Computed values

At the r²SCAN, on the structure from HSEsol level, Na2CdGeSe4 (I-4) shows an ε_∞ (r2SCAN) of 4.84.